{"compound": "monoclinic KAg3Te2", "space_group": "C2/m, no. 12", "method": "r2SCAN+rVV10 shifted to the HSE06 gap", "calculated offset of the absorption onset above the band gap [eV]": 0.32, "direct absorption edge (α = 10 μm⁻¹) [eV]": 1.87, "α_dir(589 nm) [per μm]": 15, "theoretical maximum power conversion efficiency of a 0.5 μm thick solar cell from direct absorption [%]": 22.7}